According to r2SCAN+DMFT at 600 K with a fixed double counting, Ir6MnRe [P4/mmm] has a magnetic-ion character at the poorer band edge in DMFT, set to 0 if gapless or if a wide band determines the gap of 0.00 % and a site-averaged persistent magnetic moment μ_Mn in DMFT of 3.09 μB.
At the r2SCAN+DMFT at 600 K level, CuNi3O6 [Cmmm] shows a magnetic-ion character at the poorer band edge in DMFT, set to 0 if gapless or if a wide band determines the gap of 0.00 %.
According to PBEsol+DMFT at 600 K with a fixed double counting, C3Fe4Mn [Cmcm] (double counting: fixed, bands: pbesol, kelvin: 600) has a magnetic-ion character at the poorer band edge in DMFT, set to 0 if gapless or if a wide band determines the gap of 0.00 %.
According to r2SCAN+DMFT at 600 K with a fixed double counting, pyrite-type NiSe2 [Pa-3] (double counting: fixed, bands: r2scan, kelvin: 600) has a magnetic-ion character at the poorer band edge in DMFT, set to 0 if gapless or if a wide band determines the gap of 0.00 %.
According to r2SCAN+DMFT at 600 K with a fixed double counting, Co2NiCuBe3 [I4mm] (double counting: fixed, bands: r2scan, kelvin: 600) has a magnetic-ion character at the poorer band edge in DMFT, set to 0 if gapless or if a wide band determines the gap of 0.00 %.
According to PBEsol+DMFT at 600 K, MgMn6O12 [Cc] has a magnetic-ion character at the poorer band edge in DMFT, set to 0 if gapless or if a wide band determines the gap of 24 %.
According to PBEsol+DMFT at 600 K with a fixed double counting, mooihoekite Cu9Fe9S16 has a magnetic-ion character at the poorer band edge in DMFT, set to 0 if gapless or if a wide band determines the gap of 0.00 % and a site-averaged persistent magnetic moment μ_Fe in DMFT of 2.78 μB.
According to PBEsol+DMFT at 600 K with a fixed double counting, AlFe5Mn2 [I4/mmm] has a magnetic-ion character at the poorer band edge in DMFT, set to 0 if gapless or if a wide band determines the gap of 0.00 % and a site-averaged persistent magnetic moment μ_Mn in DMFT of 2.78 μB.
At the r2SCAN+DMFT at 600 K with a fixed double counting level, MnPt2Ti [P4/mmm] shows a magnetic-ion character at the poorer band edge in DMFT, set to 0 if gapless or if a wide band determines the gap of 0.00 % and a site-averaged persistent magnetic moment μ_Mn in DMFT of 2.73 μB.
According to PBEsol+DMFT at 600 K with a fixed double counting, C5Mn2V4 [C2/m] (double counting: fixed, bands: pbesol, kelvin: 600) has a magnetic-ion character at the poorer band edge in DMFT, set to 0 if gapless or if a wide band determines the gap of 0.00 %.
According to PBEsol+DMFT at 600 K with a fixed double counting, CoCu [P-6m2] has a magnetic-ion character at the poorer band edge in DMFT, set to 0 if gapless or if a wide band determines the gap of 0.00 %.
According to r2SCAN+DMFT at 600 K with a fixed double counting, Hf2NTi [Immm] (double counting: fixed, bands: r2scan, kelvin: 600) has a magnetic-ion character at the poorer band edge in DMFT, set to 0 if gapless or if a wide band determines the gap of 0.00 %.
At the r2SCAN+DMFT at 600 K with a fixed double counting level, C3Cr2V2 [R-3m] (double counting: fixed, bands: r2scan, kelvin: 600) shows a magnetic-ion character at the poorer band edge in DMFT, set to 0 if gapless or if a wide band determines the gap of 0.00 %.
According to PBEsol+DMFT at 600 K with a fixed double counting, BCo7Pd2 [Cmcm] (double counting: fixed, bands: pbesol, kelvin: 600) has a magnetic-ion character at the poorer band edge in DMFT, set to 0 if gapless or if a wide band determines the gap of 0.00 % and a site-averaged persistent magnetic moment μ_Co in DMFT of 1.07 μB.
According to PBEsol+DMFT at 600 K with no U on the anions, HfO6RuSr2 [I4/m] (double counting: following, bands: pbesol, kelvin: 600) has a magnetic-ion character at the poorer band edge in DMFT, set to 0 if gapless or if a wide band determines the gap of 0.00 %.
At the PBEsol+DMFT at 600 K with a fixed double counting level, Ni8Si2V [Immm] (double counting: fixed, bands: pbesol, kelvin: 600) shows a magnetic-ion character at the poorer band edge in DMFT, set to 0 if gapless or if a wide band determines the gap of 0.00 %.